La0.5Bi0.5Ga0.75In0.25O3/LaGaO3 on La0.5Bi0.5Ga0.75In0.25O3(001) was studied in a dielectric-dependent hybrid+SOC, where its valence band offset (La0.5Bi0.5Ga0.75In0.25O3 relative to LaGaO3) equals 0.710 eV, its theoretical band gap of La0.5Bi0.5Ga0.75In0.25O3 equals 3.996 eV and its theoretical band gap of LaGaO3 equals 5.623 eV.
Within a dielectric-dependent hybrid+SOC, the KxNa1−xNbO3 (x = 0.5)/NaTaO3 interface on SrTiO3(001) is found to have a valence band offset (K0.5Na0.5NbO3 relative to NaTaO3) of 0.355 eV, a theoretical band gap of K0.5Na0.5NbO3 of 3.110 eV and a theoretical band gap of NaTaO3 of 4.452 eV.
Within a dielectric-dependent hybrid+SOC, the β-(InxGa1−x)2O3 (x = 0.125)/β-Al1.25In0.25Ga0.5O3 interface on β-Ga2O3(001) (remark: this method failed a lab check: barrier for holes) is found to have a valence band offset (β-In0.25Ga1.75O3 relative to β-Al1.25In0.25Ga0.5O3) of 0.227 eV.
Within a dielectric-dependent hybrid+SOC, AgNb0.5Sb0.5O3/SrSnO3 on KTaO3(001) is found to have a valence band offset (AgNb0.5Sb0.5O3 relative to SrSnO3) of 1.221 eV, a theoretical band gap of AgNb0.5Sb0.5O3 of 2.952 eV and a theoretical band gap of SrSnO3 of 4.530 eV.
Within HSE06+SOC, the Ge/ZnSe1−xTex (x = 0.3125) interface on Ge(110) is found to have a valence band offset (Ge relative to ZnSe0.6875Te0.3125) of 0.992 eV, a theoretical band gap of Ge of 0.716 eV and a theoretical band gap of ZnSe0.6875Te0.3125 of 1.943 eV.
the YGaO3/PbTiO3 interface on CaTiO3(001) was studied in a dielectric-dependent hybrid+SOC, where its valence band offset (YGaO3 relative to PbTiO3) equals -1.78 eV, its theoretical band gap of YGaO3 equals 6.42 eV and its theoretical band gap of PbTiO3 equals 2.16 eV.
Ge/ZnSe0.8125Te0.1875 on Ge(110) was studied in HSE06+SOC, where its valence band offset (Ge relative to ZnSe0.8125Te0.1875) equals 1.16 eV, its theoretical band gap of Ge equals 0.716 eV and its theoretical band gap of ZnSe0.8125Te0.1875 equals 2.02 eV.
the InAs1−xPx (x = 0.6875)/ZnxCd1−xSe (x = 0.625) interface on InP(110) was studied in HSE06+SOC, where its valence band offset (InAs0.3125P0.6875 relative to Zn0.625Cd0.375Se) equals 0.640 eV, its theoretical band gap of InAs0.3125P0.6875 equals 1.04 eV and its theoretical band gap of Zn0.625Cd0.375Se equals 1.76 eV.
the HgxCd1−xSe (x = 0.375)/AlxGa1−xSb (x = 0.0625) interface on GaSb(110) was studied in HSE06+SOC, where its valence band offset (Hg0.375Cd0.625Se relative to Al0.0625Ga0.9375Sb) equals -1.059 eV, its theoretical band gap of Hg0.375Cd0.625Se equals 0.705 eV and its theoretical band gap of Al0.0625Ga0.9375Sb equals 0.640 eV.
the PbTiO3/LaAlxLu1−xO3 (x = 0.25) interface on KTaO3(001) was studied in a dielectric-dependent hybrid+SOC, where its valence band offset (PbTiO3 relative to LaAl0.25Lu0.75O3) equals 0.343 eV, its theoretical band gap of PbTiO3 equals 2.368 eV and its theoretical band gap of LaAl0.25Lu0.75O3 equals 6.352 eV.
the Si0.4375Ge0.46875Sn0.09375/Ge interface on Ge(001) was studied in HSE06+SOC, where its valence band offset (Si0.4375Ge0.46875Sn0.09375 relative to Ge) equals -0.243 eV, its theoretical band gap of Si0.4375Ge0.46875Sn0.09375 equals 0.820 eV and its theoretical band gap of Ge equals 0.716 eV.
the KTaxNb1−xO3 (x = 0.5)/SrZrO3 interface on PrScO3(001) was studied in a dielectric-dependent hybrid+SOC, where its valence band offset (KTa0.5Nb0.5O3 relative to SrZrO3) equals 0.489 eV, its theoretical band gap of KTa0.5Nb0.5O3 equals 3.208 eV and its theoretical band gap of SrZrO3 equals 5.876 eV.
the β-(AlxGa1−x)2O3 (x = 0.25)/β-(AlxGa1−x)2O3 (x = 0.625) interface on β-Al0.75Ga1.25O3(001) was studied in a dielectric-dependent hybrid+SOC (remark: this method failed a lab check: barrier for holes), where its valence band offset (β-Al0.5Ga1.5O3 relative to β-Al1.25Ga0.75O3) equals 0.184 eV.
Within a dielectric-dependent hybrid+SOC, the β-(AlxIn1−x)2O3 (x = 0.75)/β-Al1.5In0.25Ga0.25O3 interface on β-Al1.5In0.25Ga0.25O3(001) (remark: this method failed a lab check: barrier for holes) is found to have a valence band offset (β-Al1.5In0.5O3 relative to β-Al1.5In0.25Ga0.25O3) of 0.096 eV.
the PbHfxTi1−xO3 (x = 0.25)/BaxPb1−xSnO3 (x = 0.5) interface on KTaO3(001) was studied in a dielectric-dependent hybrid+SOC, where its valence band offset (PbHf0.25Ti0.75O3 relative to Ba0.5Pb0.5SnO3) equals 0.719 eV, its theoretical band gap of PbHf0.25Ti0.75O3 equals 2.499 eV and its theoretical band gap of Ba0.5Pb0.5SnO3 equals 3.159 eV.